r²SCAN predicts that the Ca-Ga compound Ca$_{3}$Ga$_{4}$ in #71 has an elastic constant (C11) of 33.6 GPa, an elastic constant (C12) of 37.5 GPa, an elastic constant (C13) of 36.6 GPa, an elastic constant (C22) of 100 GPa, an elastic constant (C23) of 21.4 GPa and an elastic constant (C33) of 86.7 GPa.
r2SCAN+rVV10 gives C₂₅H₂₄AgN₈O₃P in P1, #1 an elastic constant (C24) of 1.5 GPa, an elastic constant (C25) of 2.2 GPa, an elastic constant (C26) of 0.0 GPa, an elastic constant (C34) of 1.7 GPa, an elastic constant (C35) of 0.5 GPa and an elastic constant (C36) of -3.2 GPa.
r2SCAN+rVV10 gives C$_{8}$H$_{8}$ClN$_{3}$S in #2 an elastic constant (C44) of 5.6 GPa, an elastic constant (C55) of 20.1 GPa, an elastic constant (C66) of 8.9 GPa, an elastic constant (C14) of 3.9 GPa, an elastic constant (C15) of -14.6 GPa and an elastic constant (C16) of -7.7 GPa.
r2SCAN+rVV10 predicts that C$_{16}$H$_{12}$NiO$_{12}$ in #2 has an elastic constant (C11) of 54.6 GPa, an elastic constant (C12) of 21.4 GPa, an elastic constant (C13) of 47.4 GPa, an elastic constant (C22) of 32.7 GPa, an elastic constant (C23) of 25.4 GPa and an elastic constant (C33) of 94.8 GPa.
r2SCAN+rVV10 predicts that Zr$_{4}$PTe$_{5}$ in #12 has an elastic constant (C46) of -5.5 GPa.
r2SCAN+rVV10 predicts that C$_{16}$H$_{12}$O in #2 has an elastic constant (C45) of 0.0 GPa, an elastic constant (C46) of 0.1 GPa and an elastic constant (C56) of -0.8 GPa.
r²SCAN gives Ti$_{6}$CS$_{2}$ in #12 an elastic constant (C46) of 8.6 GPa.
r²SCAN gives the Ca-Au-Zn compound Ca$_{8}$AuZn$_{2}$ in #12 an elastic constant (C46) of 3.3 GPa.
r2SCAN+U predicts that Ti$_{3}$V$_{2}$SbP$_{6}$O$_{24}$ in #146 has an elastic constant (C15) of 6.2 GPa.
r2SCAN+rVV10 predicts that sodium lanthanum yttrium selenide (Na$_{3}$LaY$_{2}$Se$_{6}$) in #12 has an elastic constant (C11) of 93.2 GPa, an elastic constant (C12) of 25.7 GPa, an elastic constant (C13) of 22.9 GPa, an elastic constant (C22) of 93.3 GPa, an elastic constant (C23) of 23.0 GPa and an elastic constant (C33) of 57.7 GPa.
r²SCAN predicts that the La-Y-Sn compound La$_{2}$YSn$_{7}$ in #65 has an elastic constant (C11) of 104 GPa, an elastic constant (C12) of 37.7 GPa, an elastic constant (C13) of 50.7 GPa, an elastic constant (C22) of 79.4 GPa, an elastic constant (C23) of 40.6 GPa and an elastic constant (C33) of 89.6 GPa.
r²SCAN gives the Ni-Rh-Ga compound Ni$_{4}$RhGa$_{5}$ in #123 an elastic constant (C11) of 226 GPa, an elastic constant (C12) of 156 GPa, an elastic constant (C13) of 171 GPa, an elastic constant (C33) of 209 GPa, an elastic constant (C44) of 95.7 GPa and an elastic constant (C66) of 93.9 GPa.
r²SCAN gives Mg2NiAs2 in P63/mmc an elastic constant (C11) of 175 GPa, an elastic constant (C12) of 79.2 GPa, an elastic constant (C13) of 45.8 GPa, an elastic constant (C33) of 106 GPa and an elastic constant (C44) of 23.6 GPa.
r2SCAN+U predicts that Fe3O2F4 in C2 has an elastic constant (C44) of 35.2 GPa, an elastic constant (C55) of 60.3 GPa, an elastic constant (C66) of 33.7 GPa, an elastic constant (C15) of 2.6 GPa, an elastic constant (C25) of 29.3 GPa and an elastic constant (C35) of 1.4 GPa.
r2SCAN+rVV10 predicts that zinc indium selenide (Zn$_{3}$In$_{2}$Se$_{6}$) in #146 has an elastic constant (C11) of 80.2 GPa, an elastic constant (C12) of 35.8 GPa, an elastic constant (C13) of 22.6 GPa, an elastic constant (C33) of 94.3 GPa, an elastic constant (C44) of 18.1 GPa and an elastic constant (C14) of 0.0 GPa.
r²SCAN gives the Ba-Pt-In compound BaPtIn$_{3}$ in #129 an elastic constant (C11) of 88.8 GPa, an elastic constant (C12) of 28.1 GPa, an elastic constant (C13) of 56.0 GPa, an elastic constant (C33) of 85.1 GPa, an elastic constant (C44) of 19.7 GPa and an elastic constant (C66) of 14.0 GPa.
r2SCAN+U predicts that CoMn(PO4)2 in P21/m has an elastic constant (C46) of 9.5 GPa.
r²SCAN predicts that Nb2MoIn in P4/mmm has an elastic constant (C11) of 240 GPa, an elastic constant (C12) of 129 GPa, an elastic constant (C13) of 146 GPa, an elastic constant (C33) of 182 GPa, an elastic constant (C44) of 85.7 GPa and an elastic constant (C66) of 87.0 GPa.
r²SCAN gives HgCu$_{2}$SiSe$_{3}$S in #8 an elastic constant (C11) of 109 GPa, an elastic constant (C12) of 37.3 GPa, an elastic constant (C13) of 58.4 GPa, an elastic constant (C22) of 121 GPa, an elastic constant (C23) of 57.8 GPa and an elastic constant (C33) of 86.2 GPa.
r²SCAN predicts that Cu2GaBS4 in I-4 has an elastic constant (C16) of -1.0 GPa.
r²SCAN predicts that CaNb$_{2}$O$_{6}$ (calcium metaniobate) in #60 has an elastic constant (C11) of 207 GPa, an elastic constant (C12) of 64.7 GPa, an elastic constant (C13) of 111 GPa, an elastic constant (C22) of 119 GPa, an elastic constant (C23) of 64.0 GPa and an elastic constant (C33) of 235 GPa.
r²SCAN predicts that AgAl$_{3}$B$_{4}$O$_{12}$ in #155 has an elastic constant (C11) of 412 GPa, an elastic constant (C12) of 158 GPa, an elastic constant (C13) of 83.2 GPa, an elastic constant (C33) of 230 GPa, an elastic constant (C44) of 70.8 GPa and an elastic constant (C14) of 16.3 GPa.
r2SCAN+U gives FeCu$_{5}$Y$_{2}$Ba$_{4}$O$_{14}$ in #65 an elastic constant (C11) of 276 GPa, an elastic constant (C12) of 65.0 GPa, an elastic constant (C13) of 125 GPa, an elastic constant (C22) of 154 GPa, an elastic constant (C23) of 65.9 GPa and an elastic constant (C33) of 238 GPa.
r²SCAN predicts that the Cr-Rh-Al compound CrRh$_{6}$Al in #123 has an elastic constant (C11) of 434 GPa, an elastic constant (C12) of 104 GPa, an elastic constant (C13) of 180 GPa, an elastic constant (C33) of 344 GPa, an elastic constant (C44) of 174 GPa and an elastic constant (C66) of 68.0 GPa.